{"compound": "Ni(111) on CaCO3(10−14) (calcite structure)", "method": "r2SCAN+rVV10", "remark": "this method failed a lab check: a work of adhesion's change between two substrates", "ideal work of separation (W_sep) [J m-2]": 0.77, "min(W_sep, 2γ_metal) [J m-2]": 0.77, "equilibrium wetting angle θ_eq [degrees]": 133}
{"compound": "AlInAs2(001) [P-4m2] [zincblende (100)] on a praseodymium oxychloride (001) [P4/nmm] substrate", "method": "r2SCAN+rVV10", "separation work [J m-2]": 0.54, "minimum distance across the interface d_min [angstrom]": 2.89, "interfacial dipole shift [eV]": -0.11}
{"compound": "ferric oxide (0001) [R-3c] on a silver cobalt oxide (0001) [P6_3/mmc] substrate", "method": "r2SCAN+rVV10", "separation work [J m-2]": 1.56, "minimum distance across the interface d_min [angstrom]": 2.11, "interfacial dipole shift [eV]": -0.34}
{"compound": "titanium aluminide (101) [P4/mmm] on a SrMg2Sb2(0001) [P-3m1] substrate, lattice match 2", "method": "r2SCAN+rVV10", "remark": "this method failed a lab check: work of separation", "separation work [J m-2]": 1.34}
{"compound": "LaZn(110) [Pm-3m] on a zinc pyrovanadate (110) [C2/m] substrate", "method": "r2SCAN+rVV10", "remark": "this method failed a lab check: work of separation", "separation work [J m-2]": 2.30}
{"compound": "Pbcn Mo2C(101) on P-31m Li2ZrF6(10-11)", "method": "r2SCAN+rVV10", "remark": "this method failed a lab check: work of separation", "separation work [J m-2]": 0.593}
{"compound": "palladium ditelluride (0001) [P-3m1] on a barium zincate (10-10) [P3_121] substrate", "method": "r2SCAN+rVV10", "remark": "this method failed a lab check: work of separation", "separation work [J m-2]": 0.699}
{"compound": "BaMg2Bi2(10-11) [P-3m1] on a strontium metatantalate (100) [Pnma] substrate", "method": "r2SCAN+rVV10", "separation work [J m-2]": 0.78, "minimum distance across the interface d_min [angstrom]": 1.99}
{"compound": "Cmcm Ta3N5(001) on Pbca ZnAs(001)", "method": "r2SCAN+rVV10", "separation work [J m-2]": 1.30, "minimum distance across the interface d_min [angstrom]": 1.96, "interfacial dipole shift [eV]": -0.97}
{"compound": "tin(100) coating on spinel-structured magnesium aluminate (001)", "method": "r2SCAN+rVV10", "remark": "this method failed a lab check: a work of adhesion's change between two substrates", "ideal work of separation (W_sep) [J m-2]": 0.410, "min(W_sep, 2γ_metal) [J m-2]": 0.413, "equilibrium wetting angle θ_eq [degrees]": 108}
{"compound": "CaMg2Sb2(0001) [P-3m1] on a PZT 50/50 (110) [I4mm] [perovskite (100)] substrate", "method": "r2SCAN+rVV10", "separation work [J m-2]": 1.31, "minimum distance across the interface d_min [angstrom]": 2.03, "interfacial dipole shift [eV]": 1.21}
{"compound": "P4/nmm HfSiS(001) on P42/mnm ZnF2(100)", "method": "r2SCAN+rVV10", "remark": "this method failed a lab check: work of separation", "separation work [J m-2]": 0.661}
{"compound": "silver(111) [Fm-3m] on a manganese sulfide (100) [Fm-3m] substrate", "method": "r2SCAN+rVV10", "remark": "this method failed a lab check: work of separation", "separation work [J m-2]": 0.884}
{"compound": "F-43m ScPtSb(110) on P42/mnm TiO2(110)", "method": "r2SCAN+rVV10", "separation work [J m-2]": 1.60, "minimum distance across the interface d_min [angstrom]": 1.96, "interfacial dipole shift [eV]": -0.792}
{"compound": "lanthanum yttrium oxide (001) [Pnma] on an aluminum antimonide (110) [F-43m] substrate", "method": "r2SCAN+rVV10", "separation work [J m-2]": 1.82, "minimum distance across the interface d_min [angstrom]": 1.79, "interfacial dipole shift [eV]": -2.24}
{"compound": "strontium zinc oxide (001) [Pnma] on a boron phosphide (111)B [F-43m] substrate", "method": "r2SCAN+rVV10", "separation work [J m-2]": 1.97, "minimum distance across the interface d_min [angstrom]": 1.64, "interfacial dipole shift [eV]": -2.44}
{"compound": "nickel(111) coating on X1 oxyorthosilicate-structured lanthanum oxyorthosilicate (−101)", "method": "r2SCAN+rVV10", "remark": "this method failed a lab check: a work of adhesion's change between two substrates", "ideal work of separation (W_sep) [J m-2]": 1.18, "min(W_sep, 2γ_metal) [J m-2]": 1.18, "equilibrium wetting angle θ_eq [degrees]": 122}
{"compound": "beryllium oxide (11-20) [P6_3mc] on a silver metasilicate (001) [P2_12_12_1] substrate", "method": "r2SCAN+rVV10", "separation work [J m-2]": 1.07, "minimum distance across the interface d_min [angstrom]": 1.57, "interfacial dipole shift [eV]": 0.789}
{"compound": "palladium(001) coating on β-NaFeO2-structured lithium gallate (010)", "method": "r2SCAN+rVV10", "remark": "this method failed a lab check: a work of adhesion's change between two substrates", "ideal work of separation (W_sep) [J m-2]": 1.52, "min(W_sep, 2γ_metal) [J m-2]": 1.52, "equilibrium wetting angle θ_eq [degrees]": 106}
{"compound": "hafnium oxide (100) [P4_2/nmc] on a silver orthosilicate (111) [P4_2/n] substrate", "method": "r2SCAN+rVV10", "separation work [J m-2]": 1.52, "minimum distance across the interface d_min [angstrom]": 2.05, "interfacial dipole shift [eV]": -0.90}
{"compound": "tin(100) coating on C40-structured niobium disilicide (11−21)", "method": "r2SCAN+rVV10", "ideal work of separation (W_sep) [J m-2]": 1.76, "equilibrium wetting angle θ_eq [degrees]": 0, "interfacial separation [angstrom]": 2.30}
{"compound": "cobalt aluminate (110) [Fd-3m] on a bismuth ferrite (11-20) [R3c] substrate", "method": "r2SCAN+rVV10", "separation work [J m-2]": 3.09, "minimum distance across the interface d_min [angstrom]": 1.80, "interfacial dipole shift [eV]": 0.50}
{"compound": "CsHgF3(110) [Pm-3m] on a VFeSb(110) [F-43m] substrate", "method": "r2SCAN+rVV10", "separation work [J m-2]": 2.33, "minimum distance across the interface d_min [angstrom]": 1.79, "interfacial dipole shift [eV]": 1.21}
{"compound": "gallium arsenide (111)A [F-43m] on a lanthanum oxide (0001) [P-3m1] substrate, lattice match 2", "method": "r2SCAN+rVV10", "separation work [J m-2]": 1.24, "minimum distance across the interface d_min [angstrom]": 2.01, "interfacial dipole shift [eV]": 1.40}
{"compound": "Fm-3m NaCl(100) on F-43m DyNiSb(100)", "method": "r2SCAN+rVV10", "separation work [J m-2]": 0.454, "minimum distance across the interface d_min [angstrom]": 2.36, "interfacial dipole shift [eV]": -1.38}
{"compound": "P6/mmm La10Si8O3(10-10) on Pnma PdSi(011)", "method": "r2SCAN+rVV10", "separation work [J m-2]": 2.34, "minimum distance across the interface d_min [angstrom]": 2.28, "contact potential difference V_CPD [eV]": -1.87}
{"compound": "zinc antimonate (101) [P4_2/mnm] on a thallium iodide (010) [Cmcm] substrate", "method": "r2SCAN+rVV10", "separation work [J m-2]": 0.51, "minimum distance across the interface d_min [angstrom]": 2.69, "interfacial dipole shift [eV]": 0.80}
{"compound": "tantalum nitride (100) [Fm-3m] on a chromium(100) [Im-3m] substrate", "method": "r2SCAN+rVV10", "separation work [J m-2]": 3.68, "minimum distance across the interface d_min [angstrom]": 1.94, "contact potential difference V_CPD [eV]": 0.263}
{"compound": "Pm-3m LaCd(100) on Fm-3m Cu(100)", "method": "r2SCAN+rVV10", "separation work [J m-2]": 2.40, "minimum distance across the interface d_min [angstrom]": 2.78, "contact potential difference V_CPD [eV]": -1.83}
{"compound": "I-42d AgGaS2(110) on Fd-3m Si(110)", "method": "r2SCAN+rVV10", "separation work [J m-2]": 1.65, "closest atomic contact across the interface [angstrom]": 2.17, "potential step due to the interface dipole [eV]": -0.19}
{"compound": "zinc oxide (11-20) [P6_3mc] on a calcium metaniobate (100) [Pbcn] substrate", "method": "r2SCAN+rVV10", "separation work [J m-2]": 1.38, "minimum distance across the interface d_min [angstrom]": 2.02, "interfacial dipole shift [eV]": 3.69}
{"compound": "rhodium(001) coating on rock salt-structured calcium oxide (001)", "method": "r2SCAN+rVV10", "remark": "this method failed a lab check: a work of adhesion's change between two substrates", "ideal work of separation (W_sep) [J m-2]": 1.18, "min(W_sep, 2γ_metal) [J m-2]": 1.18, "equilibrium wetting angle θ_eq [degrees]": 128}